First-principles data

formula & symmetry & case & theory & mobility of electrons at 600 K by AMSET [cm²/(V s)] & mobility of electrons at 600 K by AMSET along the second-best axis [cm²/(V s)] & share of polar phonons in the pure crystal's scattering of electrons at 600 K [%] & rate at which polar phonons scatter electrons in the pure crystal at 600 K [per ps] & mobility with 10¹⁹ electrons per cm³ at 600 K by AMSET [cm²/(V s)] & conductivity with 10¹⁹ electrons per cm³ at 600 K by AMSET [S/cm] \\
\hline
CuMg2InSe4 & I-42m, no. 121 & temperature: 600, bands: hse06, carriers: electrons, doping: 19 & AMSET without the carriers' screening of phonons (r2SCAN's bands fitted to HSE06's, with spin-orbit coupling) & 125 & 129 & 96 & 70.4 & 90 & 144 \\